First-principles data

compound & space group & theory & result \\
\hline
BKN2Na2 & I4/mmm & DFT (r2SCAN) & K 3p PDOS per atom integrated over occupied states 6.0; K 3p-band center vs. VBM (occupied states) -14.22 eV; B 2p PDOS per atom integrated over occupied states 1.6; B 2p-band center vs. VBM (occupied states) -2.71 eV; N 2p PDOS per atom integrated over occupied states 4.5; N 2p-band center vs. VBM (occupied states) -1.92 eV \\
CuGe2Hf2Zn & Immm & DFT (r2SCAN) & enthalpy of formation -0.53 eV per atom \\